AuCrO4 (space group P21/m) by r2SCAN+U shifted to the HSE06 gap -> high-frequency dielectric constant 18.3, zero-frequency electronic birefringence Δn(0) 4.035, 589 nm birefringence 2.996, direct absorption onset at α = 1 μm⁻¹ 1.13 eV, computed energy difference ΔE (absorption onset minus band gap) 0.02 eV
K<sub>2</sub>MoO<sub>2</sub>S<sub>2</sub> (space group No. 15) by r2SCAN and r2SCAN+rVV10 -> high-frequency dielectric constant 3.50, ε<sub>ionic</sub> 2.71, refr. index 1.87, refractive index anisotropy (Δn) 0.332, electronic zero-frequency reflectivity R(0) 0.092, α<sub>e</sub> 17.0 Å³ per formula unit
ScInS<sub>3</sub> (space group No. 11) by r2SCAN and r2SCAN+rVV10 -> high-frequency dielectric constant 5.96, ε<sub>ionic</sub> 9.21, refr. index 2.44, refractive index anisotropy (Δn) 0.180, electronic zero-frequency reflectivity R(0) 0.175, α<sub>e</sub> 18.2 Å³ per formula unit
Ba<sub>2</sub>MgO<sub>3</sub> (space group No. 15) by DFT (r2SCAN) -> high-frequency dielectric constant 3.72, ε<sub>ionic</sub> 14.8, refr. index 1.93, refractive index anisotropy (Δn) 0.022, electronic zero-frequency reflectivity R(0) 0.101, α<sub>e</sub> 12.0 Å³ per formula unit